DFT results

Electrons as charge carriers in AgCSO3F3 in R-3 was studied in r2SCAN + SOC, where its Seebeck coefficient at 600 K (doping 1e+18 per cm³) equals -607 μV/K, its Seebeck coefficient at 600 K (doping 1e+19 per cm³) equals -409 μV/K, its Seebeck coefficient at 600 K (doping 1e+20 per cm³) equals -212 μV/K and its Seebeck coefficient at 600 K (doping 1e+21 per cm³) equals -48 μV/K. Sr2CoGaO5 in Cmc21 was studied in r2SCAN+U, where its Neel temperature equals 43 K, its mean field temperature equals 93 K, its Curie Weiss temperature equals 64 K, its magnon bandwidth equals 22 meV, its fastest magnon speed equals 2.2 km/s and its slowest magnon speed equals 1.1 km/s. a-Si0.62B0.32P0.06O1.87 was studied in r2SCAN with HSE06's shift (remark: a learned potential made the glass), where its computed Tauc gap equals 8.249 eV and its refractive index at 633 nm equals 1.451. A 2D sheet of LiH2N in C2/c (3 layers) was studied in r2SCAN+D3(BJ), where its cleavage energy equals 0.32 J/m2. RuB2(110) covered by Cd(0001) was studied in r2SCAN+rVV10, where its work of separation equals 1.74 J/m², its work of adhesion (at most twice the metal's surface energy) equals 0.92 J/m², its contact angle equals 0 degrees and its spacing equals 2.19 Å. Within r2SCAN+rVV10, bilayer SiH (remark: this method failed a lab check: normal stiffness) is found to have a normal stiffness of 22.6 GPa/nm. As measured, GaSe (phase not stated) has a linear thermal expansion coefficient of 10.8 10⁻⁶/K (single crystal, 300 K). 2H β-GaSe was studied in r2SCAN+rVV10, where its mean linear thermal expansion (100 K) equals 6.6 ppm/K, its mean linear thermal expansion (200 K) equals 9.0 ppm/K, its mean linear thermal expansion (300 K) equals 9.7 ppm/K, its mean linear thermal expansion (400 K) equals 9.9 ppm/K, its mean linear thermal expansion (500 K) equals 10.0 ppm/K and its mean linear thermal expansion (700 K) equals 10.1 ppm/K. HgTe in F-43m (-4.5% biaxial strain in the (001) plane) was studied in PBEsol, where its energy relative to the unstrained cell equals 18.84 meV/atom and its mean in-plane stress, positive in tension equals -1.952 GPa. Zn3InGaO6 in R3m was studied in r2SCAN (remark: signs depend on the cell's orientation), where its ions' part of the Pockels coefficient (r33) equals 0.45 pm/V, its ions' part of the Pockels coefficient (r13) equals 0.29 pm/V, its ions' part of the Pockels coefficient (r51) equals 0.02 pm/V and its ions' part of the Pockels coefficient (r22) equals -0.19 pm/V. KMg(NH)(NH2) in Pnma was studied in r2SCAN, where its vibrational free energy (50 K) equals 156 meV/atom, its vibrational free energy (100 K) equals 154 meV/atom, its vibrational free energy (200 K) equals 146 meV/atom, its vibrational free energy (298 K) equals 131 meV/atom, its vibrational free energy (600 K) equals 55 meV/atom and its vibrational free energy (1000 K) equals -92 meV/atom. HfZrTa2NbC5 in Imm2 (+3% biaxial strain in the (001) plane, other dimensions held) was studied in PET-OMAD-S (machine-learned potential), where its energy relative to the unstrained cell equals 38.00 meV/atom and its mean in-plane stress, positive in tension equals 16.66 GPa. TiNF in P4/nmm was studied in r2SCAN, where its field gradient Vzz (Ti) equals 3.03 ×10²¹ V/m², its field gradient's asymmetry (Ti) equals 0.00, its quadrupole coupling size (Ti) equals 18.1 MHz, its highest NQR line (Ti) equals 3.88 MHz, its field gradient Vzz (N) equals -1.70 ×10²¹ V/m² and its field gradient's asymmetry (N) equals 0.00.